First-principles data

crystal, space group, functional, result
TaMn2Pt, P4/mmm, DFT (r2SCAN), unscreened plasma energy of free electrons 3.88 eV; least unscreened plasma energy over polarisations 3.64 eV; lowest plasmon 13.79 eV; sunlight absorbed by an opaque piece 42 %; daylight through a 10 nm film 14 %; width of hyperbolic range 0.00 eV
Y3Se4, I4/mmm, r2SCAN+rVV10, unscreened plasma energy of free electrons 3.57 eV; least unscreened plasma energy over polarisations 3.04 eV; lowest plasmon 1.45 eV; width of clear window above plasmon 0.84 eV; sunlight absorbed by an opaque piece 65 %; daylight through a 10 nm film 79 %
Sr3In2Ge2, Immm, DFT (r2SCAN), unscreened plasma energy of free electrons 2.41 eV; least unscreened plasma energy over polarisations 0.92 eV; lowest plasmon 0.65 eV; interband onset 0.70 eV; width of clear window above plasmon 0.05 eV; sunlight absorbed by an opaque piece 57 %
Y4NSeS2, P2/m, DFT (r2SCAN), unscreened plasma energy of free electrons 3.41 eV; least unscreened plasma energy over polarisations 2.66 eV; lowest plasmon 2.55 eV; width of clear window above plasmon 0.00 eV; plasmonic quality −ε1/ε2 at 633 nm 0.47; sunlight absorbed by an opaque piece 49 %